TiO$_2$ [Fd$\bar{3}$m] | DFT-LDA | unit cell volume (24 atoms): 566.2 Å³
CaO2 [P42/mnm] | r²SCAN | cell volume V (Z = 2): 77.52 Å³ | volume per atom: 12.92 Å³
Sb$_3$AsTa$_4$O$_{16}$ [P2] | MACE-MPA-0 (machine-learned potential) | unit cell volume (24 atoms): 339.5 Å³ | volume per atom: 14.15 Å³
Sc$_4$Hf$_4$SnC$_6$ [P2/m] | r²SCAN | unit cell volume (Z = 1): 238.9 Å³
Si$_2$CGe [P3m1] | GGA-PBEsol | unit cell volume (12 atoms): 178.4 Å³
ScInO$_2$ [P6$_3$/mmc] | HSE | cell volume: 112.2 Å³ | number of atoms in the cell: 8 | volume per atom: 14.02 Å³
Al3In2P3Sb2 [Imm2] | GGA-PBEsol | unit cell volume: 511.2 Å³ | number of formula units Z: 2
Ag$_2$MoI$_4$O$_{14}$ [C2/c] | SCAN | unit-cell volume: 1220 Å³ | number of atoms in the cell: 84
Co$_8$Ni$_2$Pt [C2/m] | r²SCAN | volume of the conventional unit cell (Z = 2): 246.6 Å³ | volume per atom: 11.21 Å³
Fe$_3$Co$_3$Pb$_2$C$_2$ [P$\bar{4}$m2] | PET-OMat-S (machine-learned potential) | volume of the unit cell (Z = 1): 118.9 Å³
MnF2 [Fm-3m] | r2SCAN+U | volume of the conventional unit cell: 138.5 Å³ | number of formula units Z: 4
In$_5$P$_2$AsSb$_2$ [Imm2] | r²SCAN | volume of the conventional unit cell: 596.1 Å³ | number of formula units Z: 2
cubic dinitrogen tetroxide (NO$_2$) | PBE+D3 | unit cell volume: 522.0 Å³ | number of atoms in the cell: 36
Ca3Zn2CdS3Se3 [Cm] | r²SCAN | unit cell volume: 630.1 Å³ | number of atoms in the cell: 24 | volume per atom: 26.25 Å³
Co$_2$FeSi [P4/mmm] | r²SCAN | cell volume V (4 atoms): 43.96 Å³
PIO$_4$ [C2/c] | r²SCAN | unit cell volume (Z = 4): 357.6 Å³ | volume per atom: 14.90 Å³
Ru$_2$CuAl [P4/mmm] | PET-OMat-S (machine-learned potential) | volume of the unit cell (Z = 1): 52.72 Å³
CaHfN2 [I41/amd] | r²SCAN | unit cell volume (Z = 4): 205.8 Å³
SrTh$_2$Zr$_6$N$_9$ [C2/m] | r²SCAN | unit-cell volume: 487.8 Å³ | number of formula units Z: 2
B-Ta$_2$O$_5$ | r2SCAN+U | unit-cell volume: 335.4 Å³ | number of formula units Z: 4
Ni$_4$Be$_5$Si$_2$ [P$\bar{3}$m1] | GGA-PBEsol | volume of the conventional unit cell (11 atoms): 106.5 Å³
ZnCrF$_8$ [R$\bar{3}$] | r2SCAN+rVV10 | unit cell volume (hexagonal axes): 351.0 Å³ | number of atoms in the cell: 30 | volume per atom: 11.70 Å³
InOF [Fddd] | PET-OMat-S (machine-learned potential) | conventional cell volume: 633.0 Å³ | number of atoms in the cell: 48
tetragonal SrC$_2$ [I4/mmm] | GGA-PBEsol | unit cell volume (Z = 2): 112.3 Å³ | volume per atom: 18.71 Å³